Calculated properties

When F on O's site in ferroelectric LiNbO3 [R3c] is calculated with HSE06 (remark: further charges may be stable), the E_ZPL (hole capture, initial charge 0) is 4.32 eV, the reorganization energy for hole capture by the q = 0 defect is 0.86 eV, the mean phonon energy ħω for hole capture at q = 0 is 91 meV, the HR factor S, lower limit (h⁺ capture, charge state 0) is 9.4, the classical hole capture barrier from the configuration coordinate diagram (initial charge 0) is 3.49 eV and the peak photon energy emitted if hole capture by the 0 charge state is radiative is 3.46 eV.

We ran r2SCAN+rVV10 on orthorhombic Ag5PTe2Se4 [Amm2, #38] and found that its real dielectric function ε1(633 nm) is 10 and its dielectric loss factor ε″ at 633 nm wavelength is 9.3.

When monoclinic Zr2Sc2N3 [C2/m, #12] is calculated with r2SCAN, the critical temperature for superconductivity with Coulomb parameter μ* = 0.10 is 0.25 K and the critical temperature for superconductivity with Coulomb parameter μ* = 0.16 is 0.00 K.

We ran r2SCAN on MnAg3 [P4/nmm] and found that its maximum magnetic moment on an individual atom is 3.93 Bohr magnetons, its magnetization is 0.00 T, its absolute spin polarisation at the Fermi level is 0.00 % and its ferromagnetic stabilization energy relative to the lowest competing magnetic order is -97 meV per magnetic atom.

We ran r2SCAN+U on triclinic FeCoP2O7 [P1, #1] and found that its E_hull is 5 meV/atom and its calculated density is 3.96 g/cc.

We ran r2SCAN+rVV10 on orthorhombic ZrAg2Rb2Se4 [C222, #21] and found that its E_hull is 0.0 meV/atom, its E_coh is 3.88 eV/atom and its calculated density is 4.97 g/cc.

When diffusion of interstitial He in bcc W is calculated with r2SCAN, the 3D migration barrier is 0.09 eV.

We ran r2SCAN+rVV10 on orthorhombic TiCdTl2O4 [Pmn21, #31] and found that its average net Bader charge per Tl atom is 0.69 e, its average net Bader charge per Cd atom is 1.26 e, its average net Bader charge per Ti atom is 2.20 e and its average net Bader charge per O atom is -1.21 e.

When orthorhombic CoMn5 [Cmmm, #65] is calculated with PBEsol (remark: doubtful), the net spin moment is 0.01 μ_B/atom.

When Zr2TaRu6Zn3 [Cmmm] is calculated with r2SCAN+SOC, the electronic DOS in a window of about ±0.4 eV centered on the Fermi energy is 0.773 states/eV per atom.

When monoclinic RuLa2CaO6 [P21/c, #14] is calculated with r2SCAN, the hole eff. mass (b direction) is 3.8 m_0, the hole eff. mass (9° from c) is 5.2 m_0 and the mh* (9° from a*) is 17 m_0.

We ran HISS on the (0001) surface plane of rhombohedral Sn8AgAu6 [R-3, #148] (12.5 Å film) (remark: doubtful: it includes the strain energy of another functional's geometry) and found that its surface energy is 0.32 J/m².

When electrons in rhombohedral Sn2Ru3Ta2 [R3m, #160] is calculated with r2SCAN + spin-orbit coupling (remark: The undoped crystal's own electrons and holes change the coefficient by 10 μV/K or more up to 10¹⁸ per cm³ at 600 K and up to 10¹⁹ at 900 K, and the second set's often at heavier doping and lower temperature too. Those values hang on the gap, and on giving electrons and holes the same relaxation time. HSE06 gives these bands a gap of 0.84 eV), the thermoelectric power at 300 K and a carrier density of 1e+18 cm⁻³ is -455 uV/K, the thermoelectric power at 300 K and a carrier density of 1e+19 cm⁻³ is -261 uV/K, the thermoelectric power at 300 K and a carrier density of 1e+20 cm⁻³ is -98 uV/K and the thermoelectric power at 300 K and a carrier density of 1e+21 cm⁻³ is -35 uV/K.

When electrons in CuCl [Pa-3] is calculated with HSE06 + spin-orbit coupling, the thermoelectric power at 300 K and a carrier density of 1e+18 cm⁻³ is -338 uV/K, the thermoelectric power at 300 K and a carrier density of 1e+19 cm⁻³ is -156 uV/K and the thermoelectric power at 300 K and a carrier density of 1e+20 cm⁻³ is -43 uV/K.

We ran r2SCAN on the (10-14) surface plane of rhombohedral Gd2CCl [R-3m, #166] (top layer Gd, then CCl) and found that its mean in-plane tensile surface stress is 1.3 N/m.

We ran r2SCAN on the (010) surface plane of orthorhombic GaAg3Ba4 [Pmm2, #25] (top layer Ba2Ag2, then Ba2AgGa) and found that its WF is 2.37 eV.

When monoclinic AuPdSb4 [P21/c, #14] is calculated with r2SCAN, the shear modulus G is 38.2 GPa, the Young's modulus is 100 GPa, the Poisson ratio is 0.31, the calculated density is 9.03 g/cc, the K is 87.4 GPa and the universal elastic anisotropy index is 0.44.

When interstitial V in Sr2VN3 [C2/c] (in the growth that favours it most) is calculated with r2SCAN with HSE06 band edges, the formation energy E_f of the defect with charge +5 for a Fermi level at the top of the valence band is -4.08 eV, the formation energy E_f of the defect with charge +4 for a Fermi level at the top of the valence band is -3.01 eV and the formation energy E_f of the defect with charge +3 for a Fermi level at the top of the valence band is -1.56 eV.

We ran r2SCAN on tetragonal PdAg4F5 [I4/m, #87] and found that its compression modulus is 66 GPa.

When the (10-10) surface plane of trigonal AsTe2 [P-3m1, #164] (14.3 Å film) is calculated with HISS (remark: doubtful: it includes the strain energy of another functional's geometry), the surface energy is 0.05 J/m².

We ran r2SCAN on MnSn(BO3)2 [R-3] and found that its compression modulus is 155 GPa.

We ran r2SCAN on orthorhombic AlY6S4 [Cmcm, #63] and found that its absorption cross section per unit volume of a small sphere in water from 400 to 700 nm is 33 μm²/μm³ and its absorption cross section per unit volume of a small sphere in water from 700 to 1350 nm is 7.4 μm²/μm³.

When AgGa3As2Se2 [P-4m2] (-1.2% biaxial strain in the (110) plane) is calculated with PET-MAD-S 1.6+D3(BJ) (machine-learned potential) (remark: without LO-TO splitting), the highest phonon wavenumber at q = 0 (without LO–TO splitting) is 277 cm⁻¹.

We ran r2SCAN on hexagonal In2Pd3Ca [P63/mmc, #194] (at 300 K) and found that its frequency ω at which the normalized cumulative κL reaches 50% is 43 cm⁻¹ and its frequency ω at which the normalized cumulative κL reaches 90% is 102 cm⁻¹.